First-principles data

Cr0.381Sn0.619Se2 (P-3m1), disordered solid solution by r2SCAN+rVV10 → ΔE_mix 32.1 meV per atom, enthalpic interaction parameter 0.408 eV per shared site, spin magnetisation per atom 0.31 μ_B/atom, density 5.90 g/cm^3, relative volume of mixing ΔV_mix/V_Vegard -1.3 %
Ag1.5Cu1.5PSe4 (Pmn2_1), disordered solid solution by DFT (r2SCAN) → ΔE_mix 16.9 meV per atom, enthalpic interaction parameter 0.180 eV per shared site, density 5.57 g/cm^3, relative volume of mixing ΔV_mix/V_Vegard 0.8 %